Computed values

HSE06 predicts that a vacant hafnium site in Hf3SiO8 in No. 121 (site 4d at 0 0.5 0.25) has a transition level ε(+/0) measured from the VBM of 1.33 eV, a transition level ε(+/0) measured down from the CBM of 4.99 eV, a transition level ε(0/-) measured from the VBM of 1.78 eV, a transition level ε(0/-) measured down from the CBM of 4.54 eV, a transition level ε(-/4-) measured from the VBM of 1.81 eV and a transition level ε(-/4-) measured down from the CBM of 4.51 eV.

HSE06 predicts that tellurium replacing iodine in thulium oxyiodide in No. 129 (remark: 4f levels left out) has a transition level ε(3+/2+) measured from the VBM of 0.13 eV, a transition level ε(3+/2+) measured down from the CBM of 4.14 eV, a transition level ε(2+/+) measured from the VBM of 0.17 eV, a transition level ε(2+/+) measured down from the CBM of 4.10 eV, a transition level ε(+/0) measured from the VBM of 1.13 eV and a transition level ε(+/0) measured down from the CBM of 3.14 eV.

r2SCAN with HSE06 band edges predicts that a vacant indium site in InSiP3 in No. 62 (remark: further charges may be stable) has a transition level ε(0/-) measured from the VBM of 0.02 eV, a transition level ε(0/-) measured down from the CBM of 0.49 eV, a transition level ε(-/2-) measured from the VBM of 0.06 eV, a transition level ε(-/2-) measured down from the CBM of 0.44 eV, a transition level ε(2-/3-) measured from the VBM of 0.14 eV and a transition level ε(2-/3-) measured down from the CBM of 0.36 eV.

HSE06 gives a tellurium antisite on the zinc site in ZnHgTe2 in No. 115 (remark: further charges may be stable) a transition level ε(2+/+) measured from the VBM of 0.07 eV, a transition level ε(2+/+) measured down from the CBM of 0.90 eV, a transition level ε(+/0) measured from the VBM of 0.24 eV and a transition level ε(+/0) measured down from the CBM of 0.73 eV.

HSE06 gives fluorine replacing oxygen in calcium chromate in No. 141 a transition level ε(+/0) measured from the VBM of 1.95 eV and a transition level ε(+/0) measured down from the CBM of 1.74 eV.

r2SCAN with HSE06 band edges gives carbon replacing oxygen in CaAs2O6 in No. 162 (remark: further charges may be stable) a transition level ε(0/-) measured from the VBM of 4.21 eV.

r2SCAN with HSE06 band edges predicts that a vacant cadmium site in CdRb2CsH5 in No. 140 has a transition level ε(2+/0) measured from the VBM of 1.61 eV, a transition level ε(2+/0) measured down from the CBM of 2.18 eV, a transition level ε(0/2-) measured from the VBM of 2.96 eV and a transition level ε(0/2-) measured down from the CBM of 0.82 eV.

DD-RSH-CAM predicts that Co on Sm's site in CsSmSiS4 in P212121 (remark: 4f levels left out) has a transition level ε(2+/-) measured from the VBM of 1.22 eV and a transition level ε(2+/-) measured down from the CBM of 3.45 eV.

DD-RSH-CAM predicts that interstitial H in LiGeSe2 in P-1 has a transition level ε(+/-) measured from the VBM of 1.89 eV and a transition level ε(+/-) measured down from the CBM of 0.71 eV.

HSE06 predicts that fluorine replacing sulfur in barium hexathiohypodiphosphate in No. 14 (site 4e at 0.14 0.21 0.96) has a transition level ε(+/-) measured from the VBM of 2.14 eV and a transition level ε(+/-) measured down from the CBM of 2.15 eV.

r2SCAN+rVV10 with HSE06 band edges predicts that chlorine replacing selenium in Sr2Ge2Se5 in No. 14 (site 4e at 0.32 0.51 0.29) (remark: further charges may be stable) has a transition level ε(+/-) measured from the VBM of 1.80 eV and a transition level ε(+/-) measured down from the CBM of 0.35 eV.

PBE0 predicts that a defect pair of a vacant germanium site and arsenic replacing germanium in argutite (germanium dioxide) (remark: As_Ge–v_Ge(+1) can rearrange into a lower defect; the host may rearrange around As_Ge–v_Ge(+1); the host may rearrange around As_Ge–v_Ge(0); As_Ge–v_Ge can rearrange into a lower defect) has a transition level ε(+/0) measured from the VBM of 1.49 eV.

r2SCAN predicts that gallium replacing zirconium in m-zirconia has a transition level ε(0/-) measured from the VBM of 0.15 eV.

DD-RSH-CAM gives fluorine replacing oxygen in palladium selenite in No. 11 (site 4f at 0.3 0.54 0.29) a transition level ε(+/0) measured from the VBM of 2.24 eV, a transition level ε(+/0) measured down from the CBM of 2.25 eV, a transition level ε(0/-) measured from the VBM of 2.81 eV and a transition level ε(0/-) measured down from the CBM of 1.67 eV.

r2SCAN with HSE06 band edges predicts that a vacant fluorine site in hexagonal rubidium magnesium fluoride in No. 194 (site 6h at 0.52 0.04 0.25) (remark: further charges may be stable) has a transition level ε(+/0) measured from the VBM of 7.20 eV, a transition level ε(+/0) measured down from the CBM of 2.10 eV, a transition level ε(0/-) measured from the VBM of 8.81 eV and a transition level ε(0/-) measured down from the CBM of 0.49 eV.

PBE0 predicts that a defect pair of zirconium replacing silicon and arsenic replacing silicon in low quartz (silica) (remark: the host may rearrange around As_Si–Zr_Si(-1)) has a transition level ε(+/-) measured from the VBM of 4.41 eV.